Simulation summary

r²SCAN run on tetragonal Ge2 Hg1 La2 in #127 finished: interband part of Im ε(ω) at a photon energy of 0.5 eV = 32, interband part of Im ε(ω) at a photon energy of 0.75 eV = 23, interband part of Im ε(ω) at a photon energy of 1 eV = 23, interband part of Im ε(ω) at a photon energy of 1.25 eV = 26, interband part of Im ε(ω) at a photon energy of 1.5 eV = 24, interband part of Im ε(ω) at a photon energy of 2 eV = 20
r²SCAN run on orthorhombic Al4 Ca1 Pt1 in #51 finished: orbital-resolved DOS at E_F for Ca 3d (eV⁻¹ per Ca atom) = 0.22, orbital-resolved DOS at E_F for Pt 5d (eV⁻¹ per Pt atom) = 0.15, orbital-resolved DOS at E_F for Al 3p (eV⁻¹ per Al atom) = 0.12
r2SCAN+rVV10 run on rhombohedral Nd1 S2 Tl1 in #166 (remark: 4f levels left out) finished: dE_g/dP = -107 meV/GPa, calculated V(dE_g/dV) = 5.22 eV, calculated rate of change of the minimum vertical gap with the natural logarithm of volume = 4.79 eV, bulk modulus = 48.8 GPa
r²SCAN run on cubic Cu1 Pd4 Se8 in #216 finished: rigidity modulus = 21.5 GPa, elastic modulus = 57.6 GPa, Poisson's coefficient ν = 0.34, volumetric mass density = 6.59 g/cc, bulk modulus = 59.7 GPa, universal anisotropy index A^U = 0.51
r²SCAN run on monoclinic Cu1 O6 Pd1 Y2 in #14 finished: hole effective mass along the a axis = 0.56 m0, hole effective mass along b = 0.97 m0
r2SCAN+U run on cubic Co1 O4 Sc2 in #227 finished: EFG tensor eigenvalue V_zz for Co = -0.011 ×10²¹ V/m², Co-site field-gradient asymmetry parameter = 0.57, size of the Co NMR quadrupolar coupling C_Q = 0.107 MHz, position of the highest-frequency peak in the cobalt NQR spectrum = 0.022 MHz, EFG tensor eigenvalue V_zz for Sc = -0.96 ×10²¹ V/m², Sc-site field-gradient asymmetry parameter = 0.01
HSE run on tetragonal ordered AgIn0.5Ga0.5Te2 in #82 finished: κ_L along a at 300 K (HSE06, BTE) = 2.03 W/m-K, lattice contribution to the thermal conductivity along b at 300 K (Boltzmann transport, HSE06 hybrid functional) = 2.03 W/m-K, BTE-predicted c-direction phonon thermal conductivity κ_ph at 300 K in HSE06 = 2.01 W/m-K, cutoff MFP giving half of the total lattice thermal conductivity at 300 K by the BTE with the HSE06 hybrid functional = 140.4 nm, isotropic average of κ_l at 300 K in the absence of isotopic disorder (HSE06 Boltzmann transport calculation) = 2.03 W/m-K, τ_4ph⁻¹/τ_tot⁻¹ for heat-carrying phonons at T = 300 K (HSE06, Boltzmann equation) = 20.9 %
r²SCAN run on orthorhombic Al2 Bi1 O8 Sb1 in #65, evaluated at temperature T = 300 K finished: 50% thermal conductivity accumulation frequency = 88 1/cm, 90% thermal conductivity accumulation frequency = 260 1/cm
HSE run on tetragonal F7 Li2 Mg2 Rb1 in #139 finished: calculated E_g (direct) = 10.04 eV, calculated SOC-corrected band gap = 9.72 eV
r²SCAN run on orthorhombic Ag1 Au14 Ga1 in #38 finished: distance between the nearest gold and gallium atoms = 2.86 angstrom, first-neighbor distance r(Au–Au) = 2.87 angstrom, distance between the nearest silver and gold atoms = 2.88 angstrom
LDA (VWN) run on Rb2Ca2SbBi in P4mm, +3% uniaxial strain along [100], other dimensions held finished: calculated bandgap energy = 0.9 eV
r2SCAN+rVV10 run on HgCd2Te2Se in Cmc21 finished: V/N = 33 Å³/atom
LDA run on orthorhombic Cr1 In2 S2 Se2 in #74, ferromagnetic configuration finished: magnetic moment = 0.5 μB per atom
PET-OMAD-S (machine-learned potential) run on Ga4Sb3As in P3m1 finished: V/N = 27 Å³/atom
HSE run on monoclinic Ga2 Mg1 Se2 Te2 in #5 finished: calculated E_g (direct) = 2.32 eV, calculated SOC-corrected band gap = 2.14 eV, volumetric mass density = 4.68 g/cc, E_compound − E_competing phases = 26 meV/atom
r2SCAN+U run on monoclinic Ba1 F8 Sr2 V1 in #10 finished: V/N = 16 Å³/atom
r²SCAN run on tetragonal Bi2 Nd1 Ni2 in #129 finished: interband part of Im ε(ω) at a photon energy of 0.5 eV = 78, interband part of Im ε(ω) at a photon energy of 0.75 eV = 44, interband part of Im ε(ω) at a photon energy of 1 eV = 33, interband part of Im ε(ω) at a photon energy of 1.25 eV = 19, interband part of Im ε(ω) at a photon energy of 1.5 eV = 19, interband part of Im ε(ω) at a photon energy of 2 eV = 18
r2SCAN with HSE06 band edges run on orthorhombic Bi1 C1 Ca1 F1 O4 in #54, V(F) defect, Δμ at the growth limit of lowest defect ΔH_f (remark: The perfect crystal gains by a distortion that a defect or a carrier set off in another calculation, so it is probably unstable at 0 K, and these numbers are for the undistorted form) finished: defect formation energy of the +1 charge state for E_F at the valence band edge = -2.43 eV, defect formation energy of the 0 charge state for E_F at the valence band edge = 1.61 eV
r²SCAN run on orthorhombic Al2 Sn1 Sr6 in #71 finished: maximum ρλ over the transport axes = 69.4 ×10⁻¹⁶ Ω m², current spin polarisation P = -8 %
GGA-PBEsol run on cubic calcium zirconate finished: calculated bandgap energy = 3.3 eV
r²SCAN run on tetragonal Mg1 Pt4 Si3 Y2 in #115 finished: interband part of Im ε(ω) at a photon energy of 0.5 eV = 77, interband part of Im ε(ω) at a photon energy of 0.75 eV = 39, interband part of Im ε(ω) at a photon energy of 1 eV = 29, interband part of Im ε(ω) at a photon energy of 1.25 eV = 21, interband part of Im ε(ω) at a photon energy of 1.5 eV = 13, interband part of Im ε(ω) at a photon energy of 2 eV = 9.6
r2SCAN+U run on inverse spinel copper ferrite in #74 finished: Cu 3d orbital occupancy per atom = 9.2, VBM-referenced center of mass of the occupied Cu 3d partial DOS = -3.57 eV, Fe 3d orbital occupancy per atom = 5.7, VBM-referenced center of mass of the occupied Fe 3d partial DOS = -5.89 eV, O 2p orbital occupancy per atom = 5.2, VBM-referenced center of mass of the occupied O 2p partial DOS = -3.36 eV
r2SCAN+rVV10 run on CaZnF4(001) (I4_1/a) on top of MgS(100) (Fm-3m) finished: work per unit area to separate the interface into two free surfaces = 1.34 J/m2, minimum distance across the interface d_min = 1.94 angstrom, interface dipole potential = 1.11 eV
GW (G0W0 from r2SCAN) run on SnGe3S8 in P-4, on the lattice of SnGe3Se8 finished: calculated minimum vertical band gap = 3.795 eV